DFT results

According to DFT-r2SCAN, TiTa3B4 (space group Pmm2) has an energy above the ground-state hull of 0.0 meV/atom, an E_coh per atom of 7.57 eV atom⁻¹, an electronic density of states at the Fermi level N(EF) of 0.22 per eV per atom, a γ_band of 4.16 mJ/(mol K²), a ρ of 11.92 g/cm³ and a ΔEf with SOC of -0.909 eV atom⁻¹. At the r2SCAN+rVV10 level, BaGeSiS4 (space group P21/m) shows a molar heat capacity at constant volume at 50 K of 49.7 J/(mol K), a molar heat capacity at constant volume at 100 K of 94.5 J/(mol K), a molar heat capacity at constant volume at 200 K of 137.2 J/(mol K), a molar heat capacity at constant volume at 298 K of 154.0 J/(mol K), a molar heat capacity at constant volume at 600 K of 168.7 J/(mol K) and a molar heat capacity at constant volume at 1000 K of 172.2 J/(mol K). According to DFT-r2SCAN, strontium thiogallate (SrGa2S4) (space group I422) has an entropy of lattice vibrations at 50 K of 24.5 J/(mol K), an entropy of lattice vibrations at 100 K of 72.1 J/(mol K), an entropy of lattice vibrations at 200 K of 155.4 J/(mol K), an entropy of lattice vibrations at 298 K of 215.6 J/(mol K), an entropy of lattice vibrations at 600 K of 331.1 J/(mol K) and an entropy of lattice vibrations at 1000 K of 418.6 J/(mol K). At the DFT-r2SCAN level, ErRhSi (space group Pnma) shows a molar heat capacity at constant volume at 50 K of 21.9 J/(mol K), a molar heat capacity at constant volume at 100 K of 45.3 J/(mol K), a molar heat capacity at constant volume at 200 K of 63.6 J/(mol K), a molar heat capacity at constant volume at 298 K of 69.3 J/(mol K), a molar heat capacity at constant volume at 600 K of 73.5 J/(mol K) and a molar heat capacity at constant volume at 1000 K of 74.4 J/(mol K). At the DFT-r2SCAN level, Ca2PtCu3Sn4 (space group P-4m2) shows an energy above the ground-state hull of 62 meV/atom, an E_coh per atom of 3.88 eV atom⁻¹, an electronic density of states at the Fermi level N(EF) of 0.42 per eV per atom, a γ_band of 9.8 mJ/(mol K²), a ρ of 7.29 g/cm³ and a ΔEf with SOC of -0.411 eV atom⁻¹. At the DFT-r2SCAN level, Y3CoRu2 (space group P4/mmm) shows an energy above the ground-state hull of 47 meV/atom, an E_coh per atom of 5.19 eV atom⁻¹, an electronic density of states at the Fermi level N(EF) of 0.47 per eV per atom, a γ_band of 6.72 mJ/(mol K²) and a ρ of 7.48 g/cm³. According to DFT-r2SCAN, Nb6PdRh (space group Pm-3) has a mean linear expansion coefficient α at 300 K of 6.229 10⁻⁶/K, a Grüneisen coefficient at a temperature of 300 K of 1.629, a molar heat capacity at constant pressure and 300 K of 196.56 J/(mol K) and a S_298.15 of 274.40 J/(mol K). According to r2SCAN+rVV10, Hf(SO4)2·4H2O (space group Fddd) has a molar heat capacity at constant volume at 50 K of 46 J/(mol K), a molar heat capacity at constant volume at 100 K of 115 J/(mol K), a molar heat capacity at constant volume at 200 K of 221 J/(mol K), a molar heat capacity at constant volume at 298 K of 299 J/(mol K), a molar heat capacity at constant volume at 600 K of 419 J/(mol K) and a molar heat capacity at constant volume at 1000 K of 481 J/(mol K). According to DFT-r2SCAN, Sc2TaN3 (space group Pnma) has an energy above the ground-state hull of 85 meV/atom, an E_coh per atom of 6.95 eV atom⁻¹, an electronic density of states at the Fermi level N(EF) of 0.25 per eV per atom, a γ_band of 3.48 mJ/(mol K²), a ρ of 7.95 g/cm³ and a ΔEf with SOC of -1.887 eV atom⁻¹. According to DFT-r2SCAN, tetragonal pentavanadium trisilicide (V5Si3) has a molar heat capacity at constant volume at 50 K of 14.4 J/(mol K), a molar heat capacity at constant volume at 100 K of 68.8 J/(mol K), a molar heat capacity at constant volume at 200 K of 140.8 J/(mol K), a molar heat capacity at constant volume at 298 K of 168.8 J/(mol K), a molar heat capacity at constant volume at 600 K of 191.2 J/(mol K) and a molar heat capacity at constant volume at 1000 K of 196.8 J/(mol K). In experiments on it, the heat capacity is 171.12 J/(mol K) (298.15 K). According to r2SCAN+rVV10, Ba2GeS4 (space group Pnma) has a molar heat capacity at constant volume at 50 K of 65.8 J/(mol K), a molar heat capacity at constant volume at 100 K of 112.0 J/(mol K), a molar heat capacity at constant volume at 200 K of 148.4 J/(mol K), a molar heat capacity at constant volume at 298 K of 161.0 J/(mol K), a molar heat capacity at constant volume at 600 K of 170.8 J/(mol K) and a molar heat capacity at constant volume at 1000 K of 172.9 J/(mol K). According to DFT-r2SCAN, LaHfIn6 (space group P4/mmm) has an energy above the ground-state hull of 41 meV/atom, an E_coh per atom of 3.46 eV atom⁻¹, an electronic density of states at the Fermi level N(EF) of 0.39 per eV per atom, a γ_band of 7.36 mJ/(mol K²), a ρ of 8.52 g/cm³ and a ΔEf with SOC of -0.373 eV atom⁻¹. At the DFT-r2SCAN level, MgHf2ZrIr4 (space group R-3m) shows an energy above the ground-state hull of 81 meV/atom, an E_coh per atom of 6.97 eV atom⁻¹, an electronic density of states at the Fermi level N(EF) of 0.67 per eV per atom, a γ_band of 12.72 mJ/(mol K²), a ρ of 15.1 g/cm³ and a ΔEf with SOC of -0.879 eV atom⁻¹. At the DFT-PBEsol level, CrB-type yttrium monosilicide (YSi) shows a lowest ω_opt(Γ) (< 0 if imaginary) of 151.1 cm^-1, a mean linear expansion coefficient α at 300 K of 8.803 10⁻⁶/K, a Grüneisen coefficient at a temperature of 300 K of 1.389, a molar heat capacity at constant pressure and 300 K of 46.66 J/(mol K) and a S_298.15 of 55.96 J/(mol K). At the DFT-r2SCAN level, Fe4Co8Al3Si (space group R-3m) shows an energy above the ground-state hull of 0.0 meV/atom, an E_coh per atom of 4.91 eV atom⁻¹, an electronic density of states at the Fermi level N(EF) of 0.17 per eV per atom, a γ_band of 6.6 mJ/(mol K²) and a ρ of 7.43 g/cm³. At the PBEsol+DMFT level, TiSnS2Te2 (space group P3m1) shows a γel of 3.906 mJ/(mol K²).